CsNaCd₂Sb₂ [P3̄m1]
functional: PBEsol
unit cell volume: 188.8 Å³
number of formula units Z: 1
volume per atom: 31.47 Å³